Computed values

formula & symmetry & system & theory & remark & result \\
\hline
indium gallium zinc oxide & R3m & point defect Li_{Zn} & r2SCAN with HSE06 band edges & - & unpaired-electron count n_unp at a net charge of +2 1; unpaired-electron count n_unp at a net charge of +1 0.00; unpaired-electron count n_unp at a net charge of 0 1; unpaired-electron count n_unp at a net charge of -1 0.00 \\
B4NbTi & P6/mmm & - & DFT (r2SCAN) & metallic, and in good metals electrons carry most of the heat & electronic thermal conductivity from the Wiedemann–Franz law at room temperature 120 W/(m K); B/G 1.12; longitudinal sound velocity 10.3 km s⁻¹; sound velocity vT (shear mode) 6.58 km s⁻¹; Debye-averaged speed of sound 7.23 km s⁻¹; Debye temperature (ΘD) 1040 K; amorphous limit of the lattice thermal conductivity 3.0 W/(m K) \\